Calculated properties

HSE run on Ga3AsN2 (Cmc21) finished: unit-cell volume = 345.0 Å³, number of atoms in the cell = 24
r2SCAN+D4 run on SrZn2O3 (Immm) finished: unit-cell volume = 146.4 Å³, number of atoms in the cell = 12
r2SCAN+rVV10 run on PrNdSb2 (R-3m, rhombohedral) finished: unit-cell volume (hexagonal axes, Z = 3) = 393.8 Å³, volume per atom = 32.82 Å³
SevenNet-0 (machine-learned potential) run on NaRhCl6 (R-3) (remark: doubtful: it relaxed to a cell whose proportions differ from the given one's by over 8%) finished: unit-cell volume (hexagonal axes) = 634.8 Å³, number of atoms in the cell = 24, volume per atom = 26.45 Å³
GGA-PBEsol run on Ag2Ta8O21 (C2/m, monoclinic) finished: unit-cell volume = 696.3 Å³, number of atoms in the cell = 62, volume per atom = 11.23 Å³
rVV10 run on GeAs2Te4 (R-3m, rhombohedral) finished: unit-cell volume (hexagonal axes) = 614.4 Å³, number of atoms in the cell = 21, volume per atom = 29.25 Å³
PET-OMat-S (machine-learned potential) run on MgZrIrCo (F-43m, cubic) finished: unit-cell volume = 251.8 Å³, number of formula units Z = 4
r2SCAN+rVV10 run on Mg3GeTe (R3m, rhombohedral) finished: unit-cell volume (hexagonal axes, Z = 3) = 397.3 Å³
r²SCAN run on Ga3AlSb4 (Pm, monoclinic) finished: unit-cell volume = 231.9 Å³, number of formula units Z = 1
r²SCAN run on Sr3(BO3)2 (C2/m) finished: unit-cell volume (Z = 2) = 293.5 Å³
PET-OMat-S (machine-learned potential) run on Y2ZnPd3 (R-3m, rhombohedral) finished: unit-cell volume (hexagonal axes, Z = 3) = 340.7 Å³
HSE run on CsTlOF2 (C2/m, monoclinic) finished: unit-cell volume = 489.2 Å³, number of atoms in the cell = 20, volume per atom = 24.46 Å³